crystal	symmetry	theory	result
Ti₅Ge₃	P6₃/mcm, no. 193	r2SCAN	Ti 3d electron count per atom (filled states) 2.9; occupied Ti 3d band centre relative to EF -1.65 eV; Ge 4s electron count per atom (filled states) 1.4; occupied Ge 4s band centre relative to EF -9.23 eV; Ge 4p electron count per atom (filled states) 3.2; occupied Ge 4p band centre relative to EF -3.16 eV
KAuO	I4/mmm, no. 139	r2SCAN	vibrational Helmholtz free energy at 50 K 39 meV atom⁻¹; vibrational Helmholtz free energy at 100 K 34 meV atom⁻¹; vibrational Helmholtz free energy at 200 K 13 meV atom⁻¹; vibrational Helmholtz free energy at 298 K -18 meV atom⁻¹; vibrational Helmholtz free energy at 600 K -154 meV atom⁻¹; vibrational Helmholtz free energy at 1000 K -391 meV atom⁻¹